Calculated properties

We ran r²SCAN+U on monoclinic LiFeO(AsO4) (space group P2/c) and found that its cell volume V (16 atoms) is 189.4 Å³.
We ran r²SCAN+rVV10 on CdCoS2 (space group I-42d) and found that its cell volume V is 337.9 Å³ and its number of atoms in the cell is 16.
We ran r²SCAN+rVV10 on hexagonal LaCu2Ag3 (space group P6/mmm) and found that its cell volume V (Z = 1) is 112.0 Å³ and its volume per atom is 18.67 Å³.
We ran DFT (PBEsol) on NiAs-type IrSn (space group P63/mmc) and found that its cell volume V is 76.42 Å³ and its number of formula units Z is 2.